Calculated properties

monoclinic Sr₃Ta₂O₈ in C2/c, #15, evaluated at temperature T = 300 K by r²SCAN → median heat-carrier MFP 56 nm, median speed of heat-carrying phonons 2.6 km/s, median τph (heat carriers) 17 ps
orthorhombic copper germanium sulphide in Imm2, #44, H at an interstitial site by r²SCAN with HSE06 band edges (remark: further charges may be stable) → (+/−) charge transition level above the VBM 0.60 eV, (+/−) charge transition level below the CBM 0.04 eV